Calculated properties

orthorhombic SnSe [Pnma], 300 K; r2SCAN+rVV10; κ-weighted median phonon group velocity for transport along the most conductive direction 1.2 km/s; κ-weighted median phonon lifetime for transport along the most conductive direction 8.9 ps
Ta$_{2}$Pt$_{3}$S$_{8}$ [Pbam], 600 K; r2SCAN; v$_{median}$ of heat carriers along the axis of smallest κ 1.2 km/s; median relaxation time τ of the heat carriers in the most thermally resistive direction 47 ps
ZnWO$_{4}$ [C2/c], 300 K; r2SCAN+rVV10; v$_{median}$ of heat carriers along the axis of smallest κ 1.1 km/s; median relaxation time τ of the heat carriers in the most thermally resistive direction 32 ps
CsNiCl3 [P63/mmc], at 300 K; r2SCAN+U+rVV10; v$_{median}$ of heat carriers along the axis of smallest κ 1.4 km/s; median relaxation time τ of the heat carriers in the most thermally resistive direction 8.9 ps
MgGa$_{2}$S$_{4}$ [R$\bar{3}$m], 300 K; r2SCAN+rVV10; κ-weighted median phonon group velocity for transport along the most conductive direction 2.3 km/s; κ-weighted median phonon lifetime for transport along the most conductive direction 19 ps
Sr2ZnSbP [Cmc21], at 300 K; r2SCAN+rVV10; v$_{median}$ of heat carriers along the axis of smallest κ 1.7 km/s; median relaxation time τ of the heat carriers in the most thermally resistive direction 21 ps
HfSnS$_{4}$ [P2/m], 300 K; r2SCAN+rVV10; v$_{median}$ of heat carriers along the axis of smallest κ 1.3 km/s; median relaxation time τ of the heat carriers in the most thermally resistive direction 48 ps
CaNiPd3O8 [R-3m], at 600 K; r2SCAN+U; κ-weighted median phonon group velocity for transport along the most conductive direction 3.2 km/s; κ-weighted median phonon lifetime for transport along the most conductive direction 7.2 ps
Nd$_{3}$TaO$_{7}$ [C222$_{1}$], 300 K; r2SCAN; κ-weighted median phonon group velocity for transport along the most conductive direction 2.7 km/s; κ-weighted median phonon lifetime for transport along the most conductive direction 11 ps
ZnS$_{2}$O$_{6}$F$_{2}$ [P$\bar{3}$], 300 K; r2SCAN+rVV10; median group speed of heat-conducting phonon modes 2.3 km/s; median relaxation time of heat-carrying phonons 3.7 ps
PbB$_{2}$O$_{3}$F$_{2}$ [P31m], 600 K; r2SCAN; v$_{median}$ of heat carriers along the axis of smallest κ 2.2 km/s; median relaxation time τ of the heat carriers in the most thermally resistive direction 21 ps
AgIn$_{2}$PSe$_{2}$ [I$\bar{4}$m2], 300 K; r2SCAN+rVV10; v$_{median}$ of heat carriers along the axis of smallest κ 1.2 km/s; median relaxation time τ of the heat carriers in the most thermally resistive direction 7.6 ps
Sn$_{2}$Se$_{3}$ [Cc], 300 K; r2SCAN+rVV10; κ-weighted median phonon group velocity for transport along the most conductive direction 0.98 km/s; κ-weighted median phonon lifetime for transport along the most conductive direction 4.1 ps
CdAl$_{4}$As$_{4}$S [R3m], 300 K; r2SCAN; κ-weighted median phonon group velocity for transport along the most conductive direction 1.9 km/s; κ-weighted median phonon lifetime for transport along the most conductive direction 32 ps
Mn(CO3)2 [P21/c], at 300 K; r2SCAN+U; v$_{median}$ of heat carriers along the axis of smallest κ 2.2 km/s; median relaxation time τ of the heat carriers in the most thermally resistive direction 12 ps
crednerite CuMnO$_{2}$, 300 K; r2SCAN+U; κ-weighted median phonon group velocity for transport along the most conductive direction 3.6 km/s; κ-weighted median phonon lifetime for transport along the most conductive direction 30 ps
CaSc$_{2}$Se$_{4}$ [P2/m], 600 K; r2SCAN+rVV10; κ-weighted median phonon group velocity for transport along the most conductive direction 1.8 km/s; κ-weighted median phonon lifetime for transport along the most conductive direction 4.7 ps
SiS2 [P21/c], at 600 K; r2SCAN+rVV10; κ-weighted median phonon group velocity for transport along the most conductive direction 2.2 km/s; κ-weighted median phonon lifetime for transport along the most conductive direction 4.4 ps
MnPS$_{3}$ [R$\bar{3}$], 600 K; r2SCAN+rVV10; v$_{median}$ of heat carriers along the axis of smallest κ 1.9 km/s; median relaxation time τ of the heat carriers in the most thermally resistive direction 21 ps
CsAlSiO$_{4}$ [Pna2$_{1}$], 300 K; r2SCAN; median group speed of heat-conducting phonon modes 2.7 km/s
PrV$_{2}$O$_{6}$(IO$_{3}$) [Pbcm], 300 K; r2SCAN; v$_{median}$ of heat carriers along the axis of smallest κ 1.7 km/s; median relaxation time τ of the heat carriers in the most thermally resistive direction 8.6 ps
Ta3AlC2 [P63/mmc], at 600 K; r2SCAN; κ-weighted median phonon group velocity for transport along the most conductive direction 1.7 km/s; κ-weighted median phonon lifetime for transport along the most conductive direction 19 ps
BaP$_{15}$ [P$\bar{1}$], 300 K; r2SCAN+rVV10; v$_{median}$ of heat carriers along the axis of smallest κ 1.5 km/s; median relaxation time τ of the heat carriers in the most thermally resistive direction 18 ps
Sr$_{2}$ZnAsP [Cmc2$_{1}$], 300 K; r2SCAN+rVV10; κ-weighted median phonon group velocity for transport along the most conductive direction 2.1 km/s; κ-weighted median phonon lifetime for transport along the most conductive direction 7.5 ps